## Ag2CuSbTe4 [I-42m]
r2SCAN results
unit-cell volume (Z = 2): 501.0 Å³
volume per atom: 31.31 Å³

## B4NPAs2 [Pmm2]
PBE+D3(BJ) results
unit-cell volume: 118.1 Å³
number of formula units Z: 1
volume per atom: 14.76 Å³

## Bi2GeSe4 [R-3m]
r2SCAN+D4 results
volume of the unit cell (hexagonal axes): 575.8 Å³
number of formula units Z: 3
volume per atom: 27.42 Å³

## P2S3Zr3 [P-62m]
PBE results
unit cell volume (8 atoms): 159.6 Å³

## CrSi2-type Ge2Ta
HSEsol results
cell volume V: 140.4 Å³
number of atoms in the cell: 9
volume per atom: 15.60 Å³

## Mn-Ru-Al compound MnRu2Al [R-3m]
PET-OMat-S (machine-learned potential) results
cell volume V (hexagonal axes, Z = 3): 158.8 Å³
volume per atom: 13.23 Å³

## lithium calcium rhodium hydride LiCa2RhH6 [Fm-3m]
r2SCAN results
volume of the conventional unit cell (40 atoms): 396.0 Å³

## Co8GeSi7 [R3]
GFN1-xTB (tight binding) results
unit cell volume (hexagonal axes): 554.5 Å³
number of atoms in the cell: 48